First-principles data

SrSn2O3 (Pnma) / HSE06+D3 / cell volume (24 atoms) 449.8 Å³
tetracobalt nitride (Pm-3m, no. 221) / DFT (r2SCAN) / volume of the unit cell (5 atoms) 50.87 Å³
Ru4SiGe (Pmn21, no. 31) / r2SCAN+rVV10 / conventional cell volume 159.2 Å³ / number of formula units Z 2 / volume per atom 13.27 Å³
Al3Zr5 (I4/mcm, no. 140) / DFT (r2SCAN) / volume of the unit cell (Z = 4) 659.4 Å³ / volume per atom 20.61 Å³